Computed values

BaSnP (No. 129) was studied in r2SCAN+rVV10, where its average net Bader charge per Ba atom equals 1.35 e, its average net Bader charge per Sn atom equals 0.07 e and its average net Bader charge per P atom equals -1.42 e.
Within r2SCAN+rVV10, a titanium trialuminide (112)/bismuth oxyselenide (112) stack is found to have a smallest cross-interface atomic separation of 1.84 Å and an interface dipole of 0.432 eV.
Within r²SCAN, Na4MgU3N8 (No. 166) is found to have a ⟨V_Bader⟩(Na) of 8.8 Å³, a ⟨V_Bader⟩(Mg) of 5.7 Å³, a ⟨V_Bader⟩(U) of 15.6 Å³ and a ⟨V_Bader⟩(N) of 17.3 Å³.
Within LMBJ, MgLiCuGeSTe3 (No. 1) (remark: doubtful) is found to have a direction-averaged hole mass m_h (harmonic mean) of 0.632 mₑ.
Within r²SCAN, TaMo3BeB3 (No. 38) is found to have a ⟨V_Bader⟩(Ta) of 11.9 Å³, a ⟨V_Bader⟩(Mo) of 14.2 Å³, a ⟨V_Bader⟩(Be) of 2.8 Å³ and a ⟨V_Bader⟩(B) of 9.6 Å³.
Within r²SCAN, ZrPdAgAl (No. 216) (remark: metallic, and in good metals electrons carry most of the heat) is found to have an electronic thermal conductivity from the Wiedemann–Franz law at 300 K of 15 W/m·K, a B/G of 5.00, a longitudinal sound velocity v_L of 4.76 km/s, a transverse elastic wave velocity v_t of 1.89 km/s, an average speed of sound of 2.14 km/s, a θ_Debye of 247 K and a minimum lattice thermal conductivity of 0.71 W/m·K.
Hf2CrN (P63/mmc) was studied in PET-OMat-S (machine-learned potential) (remark: not the ground state; without LO-TO splitting), where its highest optical phonon frequency at Γ equals 475 1/cm.
Co3Zn10 (No. 42) was studied in r²SCAN, where its E_f equals -0.1 eV per atom.
Within r²SCAN, Mg4Rh2CuAu (R-3m) is found to have a small-sphere absorption in water over the 400–700 nm range of 23 μm²/μm³ and a small-sphere absorption in water over the 700–1350 nm range of 5.0 μm²/μm³.
Within r²SCAN, MnCo2Al3 (No. 123) is found to have a vibrational Helmholtz free energy at 50 K of 50 meV atom⁻¹, a vibrational Helmholtz free energy at 100 K of 49 meV atom⁻¹, a vibrational Helmholtz free energy at 200 K of 40 meV atom⁻¹, a vibrational Helmholtz free energy at 298 K of 22 meV atom⁻¹, a vibrational Helmholtz free energy at 600 K of -74 meV atom⁻¹ and a vibrational Helmholtz free energy at 1000 K of -258 meV atom⁻¹.
CrMn2Ga (No. 225) (+2.4% biaxial strain in the (001) plane) was studied in PBEsol (remark: doubtful), where its electronic density of states near the Fermi level (within about 0.2 eV) equals 0.856 states/eV per atom, its mean Fermi speed equals 1.936 10⁵ m/s, its spin polarisation near the Fermi level equals -81.58 %, its largest local spin magnetic moment μ_spin equals 1.020 Bohr magnetons, its ΔE vs. the undeformed cell equals 11.46 meV atom⁻¹ and its average in-plane stress (tensile positive) equals 6.330 GPa.
Within r2SCAN+U, usovite-type Ba2CaCuCr2F14 is found to have an average net Bader charge per Ba atom of 1.77 e, an average net Bader charge per Ca atom of 1.70 e, an average net Bader charge per Cu atom of 1.45 e, an average net Bader charge per Cr atom of 2.04 e and an average net Bader charge per F atom of -0.77 e.